Computed values

Mg2TaMoO6 (R3, #146) by r2SCAN+U => band gap pressure coefficient -8.6 meV/GPa, calculated band gap volume deformation potential 1.58 eV, calculated hydrostatic deformation potential of the lowest direct gap (dE/d ln V) 1.01 eV, slope of ln(magnetic moment) vs. ln(volume) 0.13, hydrostatic bulk modulus 183 GPa
BaCa2MoN4 (Pbca, #61) by r2SCAN => electric field gradient V_zz at Ba 8.02 ×10²¹ V/m², electric field gradient asymmetry η at the barium nucleus 0.95, Ba quadrupolar coupling magnitude 45.8 MHz, highest Ba NQR frequency 26.1 MHz, electric field gradient V_zz at Mo 2.82 ×10²¹ V/m², electric field gradient asymmetry η at the molybdenum nucleus 0.37
Co2Ni5Pd2 (C2/m, #12) by r2SCAN with spin–orbit coupling => hardness parameter κ 0.37, BH_max limit 137 kJ/m³, spin magnetisation 0.92 T
Nb5Ta (P-62m), on the lattice of Hf5Ta by LDA (VWN) => calculated E_gap 0.0 eV
MgSeO4 (Cmcm, #63) by r2SCAN => effective mass of holes in the a direction 1.2 m_0, c-axis hole effective mass 3.3 m_0, hole eff. mass (b direction) 9.9 m_0
wurtzite BP, at T = 600 K by r2SCAN => percentage ratio of third-order to harmonic forces under classical thermal sampling 14, 4ph percentage of the scattering rate of heat-carrying modes 5, coherence contribution to lattice thermal conductivity in percent 0.00
WTi2SnS8 (C2/m, #12), W_i^{0}, 36-atom supercell, referenced to the pure elements by rev-vdW-DF2 (remark: doubtful: it includes the strain energy of another functional's geometry) => formation enthalpy 0.8 eV
Zr2Mn3Si (P6_3/mmc, #194) by r2SCAN => ΔE_f -0.4 eV/atom
amorphous Al0.6Si0.4O1.016N0.456 by r2SCAN+rVV10 (remark: a learned potential made the glass) => mean Z*_Al 2.79 e, mean Z*_N -2.21 e, mean Z*_O -1.90 e, mean Z*_Si 3.16 e
Mg2Cd3TeS4 (I-4m2, #119), Li_Mg by r2SCAN+rVV10 with HSE06 band edges => (0/−1) level relative to the valence band maximum 0.11 eV, (0/−1) level's depth below the conduction band minimum 1.66 eV
LaSbO4 (I4_1/a, #88) by MGGAC => calculated E_gap 3.8 eV
TlGaCl2F4 (C2/m, #12) by r2SCAN => relative permittivity ε_r (electronic contribution, averaged over directions) 3.196, n_avg (long-wavelength limit, mean over directions) 1.788